According to r2SCAN, P at infinite dilution in ordered TiGe$_{0.25}$Si$_{1.75}$ (I2$_1$2$_1$2$_1$) has a solution enthalpy ΔH$_{sol}$ of phosphorus of -0.81 eV, a phosphorus solution energy E$_{sol}$ at saturation of 0.28 eV, a lattice volume change per dissolved phosphorus atom of -4.3 Å3 and an excess of the dissolution enthalpy at saturation over its element-referenced value of 1.09 eV.